DFT results

## lithium calcium silicate (Li₂CaSiO₄) in Cm, No. 8
r2SCAN meta-GGA results
hydrostatic piezoelectric coefficient dh: 0.8 pC/N
largest shear component of the piezoelectric tensor dij: 36.3 pC/N
largest squared coupling factor of the thickness-shear mode: 20.3 %

## O4 Sn1 Zr1 in Pnc2, No. 30
r2SCAN meta-GGA results
hydrostatic piezoelectric coefficient dh: 2.4 pC/N
lowest principal piezoelectric d coefficient (E ∥ polar axis): -2.3 pC/N
largest shear component of the piezoelectric tensor dij: 26.2 pC/N
largest squared coupling factor of the thickness-shear mode: 13.5 %